Computed values

orthorhombic Co2CuAl2 (space group Fmmm) by PBEsol+DMFT -> γ_el 26.255 mJ/(mol K²)
orthorhombic Ba6MgAg5 (space group Cmmm) by r2SCAN -> energy above the hull (EAH) 55 meV per atom, cohesive energy 2.54 eV atom⁻¹, density of states at the Fermi level 1.03 per eV per atom, γ_bare 29.0 mJ/(mol K²), theoretical density 5.46 g/cm^3
cubic AlTa3N4 (space group Pm-3m) by r2SCAN -> energy above the hull (EAH) 570 meV per atom, cohesive energy 6.68 eV atom⁻¹, density of states at the Fermi level 0.44 per eV per atom, γ_bare 8.24 mJ/(mol K²), theoretical density 12.57 g/cm^3, formation energy per atom including spin-orbit coupling -0.851 eV atom⁻¹
MgTaCo2 (space group Fm-3m) by PBEsol+DMFT -> γ_el 18.168 mJ/(mol K²)
Tm8Rh5C12 (space group C2/m) by r2SCAN -> energy above the hull (EAH) 34 meV per atom, density of states at the Fermi level 0.18 per eV per atom, γ_bare 10.8 mJ/(mol K²), theoretical density 9.63 g/cm^3
monoclinic Ba2Ni2Al (space group C2/c) by r2SCAN -> energy above the hull (EAH) 229 meV per atom, cohesive energy 3.47 eV atom⁻¹, density of states at the Fermi level 0.55 per eV per atom, γ_bare 6.55 mJ/(mol K²), theoretical density 5.32 g/cm^3
RuRhCuGe (space group F-43m) by r2SCAN -> energy above the hull (EAH) 91 meV per atom, cohesive energy 5.07 eV atom⁻¹, density of states at the Fermi level 0.98 per eV per atom, γ_bare 9.20 mJ/(mol K²), theoretical density 10.83 g/cm^3
tetragonal Sr2InGa3Al4 (space group P-4m2) by r2SCAN -> energy above the hull (EAH) 45 meV per atom, cohesive energy 3.26 eV atom⁻¹, density of states at the Fermi level 0.23 per eV per atom, γ_bare 5.3 mJ/(mol K²), theoretical density 4.54 g/cm^3
CsAl(NH2)4 (space group P4/n) by r2SCAN+rVV10 -> C_V at 50 K 46 J/(mol K), C_V at 100 K 83 J/(mol K), C_V at 200 K 139 J/(mol K), C_V at 298 K 179 J/(mol K), C_V at 600 K 238 J/(mol K), C_V at 1000 K 273 J/(mol K)
tetragonal Al2TeSe2 (space group I41md) by r2SCAN+rVV10 -> C_V at 50 K 40.0 J/(mol K), C_V at 100 K 70.5 J/(mol K), C_V at 200 K 101.5 J/(mol K), C_V at 298 K 113.0 J/(mol K), C_V at 600 K 121.5 J/(mol K), C_V at 1000 K 123.5 J/(mol K)
orthorhombic Y4ZnS2 (space group Cmcm) by r2SCAN, harmonic, at constant volume -> r2SCAN harmonic phonon heat capacity at 298 K 163.8 J/(mol K)
orthorhombic CdHfO3 (space group Pnma) by r2SCAN, harmonic -> upper bound over lower bound of the lowest forbidden phonon frequency range (DFT-r2SCAN, 1 if there is none) 1.13, E_ZPE (r2SCAN) 55.6 meV per atom, r2SCAN vibrational entropy at 298 K 123.0 J/(mol K)
tetragonal CaPdAu5 (space group I-4m2) by r2SCAN -> energy above the hull (EAH) 0.0 meV per atom, cohesive energy 3.76 eV atom⁻¹, density of states at the Fermi level 0.30 per eV per atom, γ_bare 4.90 mJ/(mol K²), theoretical density 14.11 g/cm^3, formation energy per atom including spin-orbit coupling -0.430 eV atom⁻¹
Mn3CoAs2 (space group P-4m2) by r2SCAN -> energy above the hull (EAH) 16 meV per atom, cohesive energy 3.71 eV atom⁻¹, density of states at the Fermi level 0.29 per eV per atom, γ_bare 4.08 mJ/(mol K²), theoretical density 6.94 g/cm^3
MnMo3Co4 (space group I4/mmm) by PBEsol+DMFT -> γ_el 20.264 mJ/(mol K²)
hexagonal Nb2Co3Ga (space group P63/mmc) by r2SCAN, harmonic -> r2SCAN vibrational entropy at 298 K 175.8 J/(mol K), highest q = 0 phonon frequency from the analytic part of the r2SCAN dynamical matrix 346 1/cm, wavenumber of the largest imaginary mode at the r²SCAN level (written as negative, 0 if absent) 0 1/cm, lowest Γ-point optical phonon frequency (r2SCAN, negative if imaginary) 90 1/cm, first moment of the normalized r2SCAN phonon density of states 191 1/cm, E_ZPE (r2SCAN) 35.5 meV per atom
tetragonal ordered AlP0.8As0.2 (space group I-4m2) by r2SCAN -> frequency of the lowest Γ-point optical mode (negative values denote imaginary frequencies) 92.54 1/cm, average linear thermal expansion coefficient at 300 K 3.127 ppm/K, Grüneisen γ(300 K) 0.502, C_p(300 K) 41.54 J/(mol K), third-law entropy at 298.15 K 44.22 J/(mol K)
rhombohedral Zn2Sc2O5 (space group R3m) by r2SCAN -> C_V at 50 K 25.2 J/(mol K), C_V at 100 K 72.0 J/(mol K), C_V at 200 K 141.3 J/(mol K), C_V at 298 K 176.4 J/(mol K), C_V at 600 K 209.7 J/(mol K), C_V at 1000 K 218.7 J/(mol K)
NaBaP3O9 (space group P212121) by r2SCAN -> C_V at 50 K 50 J/(mol K), C_V at 100 K 108 J/(mol K), C_V at 200 K 182 J/(mol K), C_V at 298 K 230 J/(mol K), C_V at 600 K 300 J/(mol K), C_V at 1000 K 329 J/(mol K)
monoclinic ordered Mg0.5Cd0.5Se (space group Pc) by r2SCAN+rVV10 -> phonon entropy at 50 K 13.2 J/(mol K), phonon entropy at 100 K 31.2 J/(mol K), phonon entropy at 200 K 58.6 J/(mol K), phonon entropy at 298 K 76.8 J/(mol K), phonon entropy at 600 K 110.8 J/(mol K), phonon entropy at 1000 K 136.0 J/(mol K)
tetragonal TiCoPtAl (space group I-4m2) by PBEsol+DMFT -> γ_el 5.272 mJ/(mol K²)
olivine-type Ca2SnS4 by r2SCAN+rVV10 -> C_V at 50 K 42.0 J/(mol K), C_V at 100 K 95.2 J/(mol K), C_V at 200 K 143.5 J/(mol K), C_V at 298 K 158.9 J/(mol K), C_V at 600 K 170.8 J/(mol K), C_V at 1000 K 172.9 J/(mol K)
tetragonal Sr2Au4InSn3 (space group P-4m2) by r2SCAN -> energy above the hull (EAH) 0.0 meV per atom, cohesive energy 3.55 eV atom⁻¹, density of states at the Fermi level 0.38 per eV per atom, γ_bare 9.1 mJ/(mol K²), theoretical density 9.53 g/cm^3, formation energy per atom including spin-orbit coupling -0.619 eV atom⁻¹
Eu2Ir2O7 (space group Fd-3m) by r2SCAN -> energy above the hull (EAH) 0.0 meV per atom, cohesive energy 5.50 eV atom⁻¹, density of states at the Fermi level 1.07 per eV per atom, γ_bare 27.7 mJ/(mol K²), theoretical density 9.75 g/cm^3, formation energy per atom including spin-orbit coupling -2.038 eV atom⁻¹